{"compound": "CoIrMnSi", "space_group": "Imm2", "method": "PBEsol", "a [Å]": 4.092, "b-axis lattice constant [Å]": 4.095, "c [Å]": 5.796, "volumetric mass density [g/cm^3]": 11.43, "average nearest-neighbor distance ⟨dNN⟩ [Å]": 2.507, "mean separation ⟨d⟩ between silicon and its 8 closest neighbors [Å]": 2.508}
{"compound": "Ti2Se3Te", "space_group": "P-6m2", "method": "r²SCAN+rVV10", "a [Å]": 3.551, "c [Å]": 26.03, "volumetric mass density [g/cm^3]": 5.379, "average nearest-neighbor distance ⟨dNN⟩ [Å]": 2.629}